Computed values

| Crystal | Symmetry | Method | Result |
|---|---|---|---|
| Ag2RuF8 | C2/m | DFT (r2SCAN) | n(Ag 4d) per atom summed over filled states 9.6; Ag 4d-band center vs. EF (occupied states) -2.00 eV; n(Ru 4d) per atom summed over filled states 5.2; Ru 4d-band center vs. EF (occupied states) -5.49 eV; n(F 2p) per atom summed over filled states 5.5; F 2p-band center vs. EF (occupied states) -4.34 eV |
| tetragonal Cs2TiBr2F4 | I4/mmm | hybrid DFT (HSE06) | calculated direct gap Eg^dir 4.11 eV; calculated fundamental gap including spin–orbit effects 3.99 eV; calculated direct band gap with SOC 4.02 eV |